First-principles data

Q: What does r2SCAN+rVV10 give for amorphous Si$_{2}$Te$_{3}$ (remark: a learned potential made the glass; this method failed its lab check; its conductivities tend to be low)?
A: The Allen-Feldman thermal conductivity at 300 K is 0.128 W/(m K) and the thermal diffusivity at 300 K is 0.116 mm²/s.

Task: estimate the r2SCAN+rVV10 result for amorphous Al–Hf–O–N (36 at.% Al, 7.4 at.% Hf, 32.3 at.% O and 24.3 at.% N) (remark: a learned potential made the glass; this method failed its lab check; its conductivities tend to be low).
Answer: Allen-Feldman thermal conductivity at 300 K 1.10 W/(m K) and thermal diffusivity at 300 K 0.462 mm²/s

Task: estimate the r2SCAN+rVV10 result for amorphous Zr–Si–La–O–N (19.8 at.% Zr, 13.3 at.% Si, 2.9 at.% La, 50.5 at.% O and 13.4 at.% N) (remark: a learned potential made the glass; this method failed its lab check; its conductivities tend to be low).
Answer: Allen-Feldman thermal conductivity at 300 K 0.846 W/(m K) and thermal diffusivity at 300 K 0.374 mm²/s

Q: What does r2SCAN+rVV10 give for amorphous Ti69Nb19Bi12 oxide (remark: a learned potential made the glass; this method failed its lab check; its conductivities tend to be low)?
A: The Allen-Feldman thermal conductivity at 300 K is 0.996 W/(m K) and the thermal diffusivity at 300 K is 0.398 mm²/s.